Q: What does r2SCAN meta-GGA give for Y3Co2Si7 (space group Cmmm)?
A: The net moment per formula unit is 0.00 μB.